Sr2P in Fd-3m by DFT (r2SCAN) -> cell volume 2024 Å³, number of formula units Z 16, volume per atom 42.16 Å³
AgErS2 in I4_1md, tetragonal by DFT (r2SCAN) -> cell volume 343.5 Å³, number of formula units Z 4
MAX-phase V2CGe by WC -> cell volume 93.32 Å³, number of formula units Z 2
ordered Sc0.5Al0.5N in C2/m, monoclinic by DFT (PBEsol) -> cell volume (16 atoms) 157.6 Å³, volume per atom 9.851 Å³
Sn4Ge4Se3STe4 in Cm by r2SCAN+rVV10 -> cell volume 879.2 Å³, number of atoms in the cell 32, volume per atom 27.47 Å³
LiAuSn2 in P-3m1, trigonal by DFT (r2SCAN) -> cell volume 90.54 Å³, number of formula units Z 1
TaPd5Zn4 in P4/mmm, tetragonal by MACE-MPA-0 (machine-learned potential) -> cell volume (Z = 1) 148.6 Å³, volume per atom 14.86 Å³
ordered Cd0.5Zn0.5S in I-42d, tetragonal by HSE06+D3 -> cell volume 347.0 Å³, number of atoms in the cell 16